- ScSn in Cmcm: PBEsol unit-cell volume 184.2 Å³, number of formula units Z 4
- GeSi9C2 in Pmm2: PBEsol unit-cell volume (12 atoms) 197.0 Å³, volume per atom 16.41 Å³
- GaSn2 in Fm-3m: r2SCAN unit-cell volume 319.7 Å³, number of formula units Z 4
- Li2AlB2 in R-3m: r²SCAN+rVV10 unit-cell volume (hexagonal axes, Z = 3) 184.9 Å³, volume per atom 12.33 Å³
- HfTaCN in R3m: r2SCAN unit-cell volume (hexagonal axes) 137.2 Å³, number of formula units Z 3
- CsAuSe in Cmcm: r2SCAN unit-cell volume (12 atoms) 442.0 Å³
- RuAl2 in Cmcm: PET-OMat-S (machine-learned potential) unit-cell volume 168.3 Å³, number of atoms in the cell 12, volume per atom 14.02 Å³
- Rh2CuSi2 in P4/mbm: SevenNet-0 (machine-learned potential) unit-cell volume (Z = 2) 135.1 Å³, volume per atom 13.51 Å³
- ScCoSi in P-62m: r2SCAN unit-cell volume (Z = 3) 133.5 Å³
- GeSiC in P3m1: r2SCAN unit-cell volume 83.92 Å³, number of formula units Z 2
- Ir2CoAl4 in R-3m: r²SCAN+rVV10 unit-cell volume (hexagonal axes, 21 atoms) 298.0 Å³, volume per atom 14.19 Å³
- Cu6GaBi in P-6m2: PBE unit-cell volume 117.2 Å³, number of atoms in the cell 8
- CsCaSbBr6 in P312: MACE-MPA-0 (machine-learned potential) unit-cell volume 406.1 Å³, number of atoms in the cell 9
- Mg3SSe2 in I-4m2: r2SCAN unit-cell volume 299.4 Å³, number of atoms in the cell 12
- SrTiO in P4/nmm: r2SCAN unit-cell volume 734.6 Å³, number of atoms in the cell 42
- Cs2NaAlP2 in Ibam: rev-vdW-DF2 unit-cell volume 685.4 Å³, number of formula units Z 4
- Mg2Ta2O7 in C2/m: r2SCAN unit-cell volume (Z = 2) 297.6 Å³, volume per atom 13.53 Å³
- CsCdPdF5 in Imma: r2SCAN unit-cell volume (Z = 4) 571.8 Å³
- Pb5(PO4)3Cl in P63/m: r2SCAN unit-cell volume 638.4 Å³, number of formula units Z 2
- AlInGa2S6 in R3: PW91 unit-cell volume (hexagonal axes) 583.5 Å³, number of formula units Z 3
- SrSb2O4 in R-3m: HSE06+D3 unit-cell volume (hexagonal axes) 387.3 Å³, number of formula units Z 3
- ZrO2 in P42/nmc: BLYP unit-cell volume (6 atoms) 71.94 Å³
- Li2CoCrO4 in Imma: r²SCAN+U unit-cell volume 266.2 Å³, number of atoms in the cell 32, volume per atom 8.320 Å³
- Sb2SeTe2 in P2/m: vdW-DF3-opt2 unit-cell volume 311.4 Å³, number of formula units Z 2
- Au4Al3Ga5 in P-43m: PET-OMAD-S (machine-learned potential) unit-cell volume 220.5 Å³, number of atoms in the cell 12
- RbMgAsCl6 in P312: BEEF-vdW unit-cell volume (Z = 1) 277.3 Å³, volume per atom 30.81 Å³
- CsAg4Cl7 in Immm: r²SCAN+rVV10 unit-cell volume (Z = 2) 587.3 Å³
- Zr6AlSiC4 in P-6m2: PBEsol unit-cell volume 182.1 Å³, number of formula units Z 1
- Hf4RhCd in P4/mmm: SG4 unit-cell volume (6 atoms) 118.1 Å³, volume per atom 19.69 Å³
- KSbSe2 in P-1: HSE06 unit-cell volume (Z = 4) 540.6 Å³, volume per atom 33.79 Å³
- Pd6AlIn in Fm-3m: r²SCAN+D3(BJ) unit-cell volume 480.3 Å³, number of formula units Z 4, volume per atom 15.01 Å³
- B3Al4P3As4 in R3m: r2SCAN unit-cell volume (hexagonal axes, 42 atoms) 755.9 Å³